r2SCAN+rVV10 gives a Sb2S3(100) (Pnma)/Ca3GeO(121) (Imma) stack a work of separation of 1.41 J/m² and a shortest distance across of 2.54 Å.
r2SCAN+rVV10 predicts that Cr(110) on top of lithium niobate-type LiTaO3(10−10) (remark: this method failed a lab check: a work of adhesion's change between two substrates) has a work of separation of 1.88 J/m², a work of adhesion (at most twice the metal's surface energy) of 1.88 J/m² and a contact angle of 114 degrees.
r2SCAN+rVV10 predicts that Pt(111) on top of Ti-ended Mn5Si3-type Ti5Si3(0001) (remark: this method failed its lab check) has a work of separation of 5.61 J/m², a work of adhesion (at most twice the metal's surface energy) of 4.20 J/m² and a contact angle of 0 degrees.
r2SCAN+rVV10 gives a Tb(0001) (P6_3/mmc)/In4Sn3O12(01-1) (P-1) stack (remark: this method failed a lab check: work of separation) a work of separation of 3.63 J/m².
r2SCAN+rVV10 gives a Ta(110) (Im-3m)/ZrO2(110) (Fm-3m) stack, coincidence cell 3 (remark: this method failed a lab check: work of separation) a work of separation of 2.30 J/m².
r2SCAN+rVV10 gives a PrMg(100) (Pm-3m)/SrO(100) (Fm-3m) stack (remark: this method failed a lab check: work of separation) a work of separation of 0.826 J/m².
r2SCAN+rVV10 predicts that a Cr2AlC(0001) (P6_3/mmc)/Ti8C5(0001) (R-3m) stack has a work of separation of 5.55 J/m², a shortest distance across of 1.90 Å and a contact potential of -0.30 eV.
r2SCAN+rVV10 predicts that an AlSb(110) (F-43m)/Ba3W2O9(11-20) (R-3c) stack has a work of separation of 0.22 J/m², a shortest distance across of 3.14 Å and an interface dipole of 0.40 eV.
r2SCAN+rVV10 gives a Cu2ZnGeTe4(001) (I-4)/LaCuOSe(100) (P4/nmm) stack a work of separation of 0.85 J/m², a shortest distance across of 1.90 Å and an interface dipole of 1.61 eV.
r2SCAN+rVV10 predicts that a Hf3Si2(100) (P4/mbm)/La2Zr2O7(110) (Fd-3m) stack (remark: this method failed a lab check: work of separation) has a work of separation of 1.41 J/m².
r2SCAN+rVV10 gives a Nb2AlC(0001) (P6_3/mmc)/YScO3(110) (Pnma) stack (remark: this method failed a lab check: work of separation) a work of separation of 2.26 J/m².
r2SCAN+rVV10 predicts that a Ti3SiC2(0001) (P6_3/mmc)/Zn(0001) (P6_3/mmc) stack has a work of separation of 3.25 J/m², a shortest distance across of 2.62 Å and a contact potential of 0.64 eV.